Computed values

According to r2SCAN + spin-orbit coupling, electrons in triclinic Sr₃Ga₃N₅ (strontium gallium nitride) (#2) has an absolute Seebeck coefficient S(T = 300 K) at doping level N = 1e+18 cm⁻³ of -307 μV/K, an absolute Seebeck coefficient S(T = 300 K) at doping level N = 1e+19 cm⁻³ of -131 μV/K and an absolute Seebeck coefficient S(T = 300 K) at doping level N = 1e+20 cm⁻³ of -35 μV/K. At the DFT (r2SCAN) level, cubic intermetallic ScNiCu₄ (#216) shows a reflectance at a wavelength of 450 nm of 44 %, a reflectance at a wavelength of 550 nm of 62 %, a reflectance at a wavelength of 633 nm of 70 % and a reflectance at a wavelength of 650 nm of 69 %. At the DFT (r2SCAN) level, orthorhombic GaAlO₃ (gallium aluminum oxide) (#33) shows a ΔEf of -2.7 eV per atom. According to OFR2, Hf3Pd2Al7 (C2/m) has a near-Fermi-level density of states (DOS, window half-width ≈ 0.4 eV) of 0.292 states/eV per atom. According to hybrid DFT (HSE06), triclinic C₁₂H₁₂N₂O₃S (#2) has a calculated minimum direct energy gap of 2.46 eV and a calculated fundamental gap including spin–orbit effects of 2.45 eV. According to DFT (r2SCAN), monoclinic intermetallic CoRh₂Pt₈ (#12) has a Co 3d orbital occupancy per atom of 7.5, a normalized first moment of the occupied Co 3d projected density of states about EF of -2.80 eV, a Rh 4d orbital occupancy per atom of 8.2, a normalized first moment of the occupied Rh 4d projected density of states about EF of -2.74 eV, a Pt 5d orbital occupancy per atom of 8.9 and a normalized first moment of the occupied Pt 5d projected density of states about EF of -3.58 eV. According to DFT (r2SCAN), D019 CrCo₃ (remark: metallic, and in good metals electrons carry most of the heat) has a B/G of 1.42, a longitudinal sound velocity of 6.16 km s⁻¹, a transverse speed of sound of 3.71 km s⁻¹, a Debye-averaged speed of sound of 4.11 km s⁻¹, a T_Debye of 548 K and a minimum lattice thermal conductivity of 1.5 W/(m K). At the hybrid DFT (HSE06) level, monoclinic SrY₂RhO₆ (strontium yttrium rhodium oxide) (#14) shows a largest absolute integrated magnetization in any Rh atomic sphere of 0.60 μB. According to DFT (r2SCAN), orthorhombic intermetallic LaPt₂Ga (#62) has a ħω_p of 3.32 eV, an rms electron group velocity at EF of 4.18 ×10⁵ m/s, a ρ·λ of 19.7 ×10⁻¹⁶ Ω m², a ħω_p,min of 3.00 eV, a max. plasma freq. of 3.81 eV and a ρλ product along the best axis of 15.3 ×10⁻¹⁶ Ω m². According to hybrid DFT (HSE06), BaNiReO6 (C2) has a calculated energy gap of 2.5 eV. According to DFT (r2SCAN), monoclinic Ti₅In₉Ge₆ (titanium indium germanide) (#4) has an average volume per atom of 22 Å³ per atom. According to r2SCAN+rVV10 shifted to the HSE06 gap, Li3Tl3MgCl8 (R-3m) has a RI at 589 nm (polarization ⊥ c) of 1.95 and a RI at 589 nm (along c) of 2.05. At the DFT (r2SCAN) level, orthorhombic Sc₃RhInAl₂Ge₂ (#38) shows a Ge quadrupolar coupling constant CQ (absolute value) of 30.3 MHz and a highest Ge NQR frequency of 4.92 MHz. According to hybrid DFT (HSE06), orthorhombic K₂GaSb₂ (potassium gallium antimonide) (#62) has a calculated minimum direct energy gap of 1.64 eV, a calculated fundamental gap including spin–orbit effects of 1.57 eV and a calculated minimum direct band gap with spin-orbit coupling of 1.62 eV. According to DFT (r2SCAN), the point defect Y_Zr (next to 4 Hf and 8 Zr) in tetragonal intermetallic MgHfZr₆ (#123) (1 out of 24) has a near-Fermi-level density of states (DOS, window half-width ≈ 0.4 eV) of 1.157 states/eV per atom. At the DFT (r2SCAN) level, tetragonal SrCu₂Sb₂ (strontium copper antimonide) (#129) shows an average volume per atom of 22 Å³ per atom. At the r2SCAN+rVV10 level, Zr₀.₅₂Al₀.₂₄Si₀.₁₉Hf₀.₀₅O₁.₀₂N₀.₅₇ glass (remark: a learned potential made the glass) shows a phonon heat capacity Cv(100 K) in the harmonic approximation of 0.170 kJ/(kg K), a phonon heat capacity Cv(150 K) in the harmonic approximation of 0.275 kJ/(kg K), a phonon heat capacity Cv(200 K) in the harmonic approximation of 0.362 kJ/(kg K), a phonon heat capacity Cv(250 K) in the harmonic approximation of 0.431 kJ/(kg K), a phonon heat capacity Cv(300 K) in the harmonic approximation of 0.483 kJ/(kg K) and a phonon heat capacity Cv(400 K) in the harmonic approximation of 0.554 kJ/(kg K). According to r2SCAN with HSE06 band edges, the point defect Alᵢ in orthorhombic Li₃AlF₆ (remark: further charges may be stable) has an ε(3+/+) − Ev of 7.16 eV, an Ec − ε(3+/+) of 3.53 eV, an ε(+/0) − Ev of 8.39 eV and an Ec − ε(+/0) of 2.30 eV. At the hybrid DFT (HSE06) level, orthorhombic intermetallic Zr₂MgIn (#65) shows a calculated energy gap of 0.0 eV. At the HISS level, trigonal intermetallic MnFe₂Co₄Pt₂ (#156) ((0001)-plane biaxial strain: -1%) shows a calculated energy gap of 0.0 eV. At the DFT (r2SCAN) level, ErAl3C3 (P63/mmc) shows a 11 component of the elastic stiffness tensor in Voigt notation of 377 GPa, a 12 component of the elastic stiffness tensor in Voigt notation of 86.8 GPa, a 13 component of the elastic stiffness tensor in Voigt notation of 69.6 GPa, a 33 component of the elastic stiffness tensor in Voigt notation of 341 GPa and a 44 component of the elastic stiffness tensor in Voigt notation of 160 GPa. According to DFT (r2SCAN), rhombohedral Ga₂Al₂BAs₅ (#160) has a CBM effective mass of 0.10 m0. According to DFT-PBEsol, orthorhombic W₃AlN₄ (tungsten aluminum nitride) (#42) has a calculated energy gap of 0.0 eV. At the r2SCAN with HSE06 band edges level, the point defect N_O in orthorhombic CaC₂O₄ (#53) (Wyckoff position 8i (0.18, 0.05, 0.39), at the chemical potential limit that most favours the defect) shows a formation energy for EF in the middle of the band gap of 3.13 eV. According to DFT (r2SCAN), the point defect V_Ce× in orthorhombic CeIr₂B₂ (cerium iridium boride) (#70) (Ce-rich conditions) has a formation enthalpy of 3.3 eV. At the DFT (r2SCAN) level, Er3Ni7B2 (P63/mmc) shows a density of 10.14 g/cm³, an energy relative to competing phases of -24 meV/atom and a DOS at EF of 0.46 per eV per atom. According to DFT-PBEsol, Pb substituting for In in BaMgAg2In2 (P-3m1) (12.5% Pb) has a near-Fermi-level density of states (DOS, window half-width ≈ 0.4 eV) of 0.501 states/eV per atom. According to DFT (r2SCAN), tetragonal K₃V(O₂)₄ (#121) has a max. longitudinal piezo coefficient e of 0.27 C/m2, a longitudinal d_max of 8.6 pC/N, a largest shear piezoelectric strain coefficient of 30.1 pC/N, an abs(dh) of 0.0 pC/N, a maximum longitudinal piezoelectric voltage coefficient g33* of 104 mV m/N and a (k_t²)_max of 1.5 %. According to r2SCAN+D3(BJ), Rb2NaTcO4 (I-4) has a lowest Γ-point phonon frequency excluding acoustic modes (imaginary reported as negative) of 70.86 cm^-1. At the DFT (r2SCAN) level, tetragonal intermetallic ZnAgIn (#129) (in the AuAgIn lattice) shows a near-Fermi-level density of states (DOS, window half-width ≈ 0.2 eV) of 0.245 states/eV per atom, an isotropically averaged Drude plasma energy of 7.422 eV, a ħω_p,ab of 7.992 eV, a Drude ħω_p (c-axis component) of 6.125 eV, an orientationally averaged ρλ figure of merit of 11.64 10⁻¹⁶ Ω m² and a ρλ figure of merit for basal-plane transport of 10.06 10⁻¹⁶ Ω m². According to r2SCAN+rVV10, monoclinic PaS₃ (protactinium sulfide) (#11) has a 11 component of the elastic stiffness tensor in Voigt notation of 50.1 GPa, a 12 component of the elastic stiffness tensor in Voigt notation of 28.2 GPa, a 13 component of the elastic stiffness tensor in Voigt notation of 33.8 GPa, a 22 component of the elastic stiffness tensor in Voigt notation of 154 GPa, a 23 component of the elastic stiffness tensor in Voigt notation of 31.8 GPa and a 33 component of the elastic stiffness tensor in Voigt notation of 79.0 GPa. According to r2SCAN+rVV10, monoclinic SrAgScTe₃ (strontium silver scandium telluride) (#11) has a 11 component of the elastic stiffness tensor in Voigt notation of 48.0 GPa, a 12 component of the elastic stiffness tensor in Voigt notation of 24.4 GPa, a 13 component of the elastic stiffness tensor in Voigt notation of 37.2 GPa, a 22 component of the elastic stiffness tensor in Voigt notation of 86.7 GPa, a 23 component of the elastic stiffness tensor in Voigt notation of 31.6 GPa and a 33 component of the elastic stiffness tensor in Voigt notation of 64.2 GPa.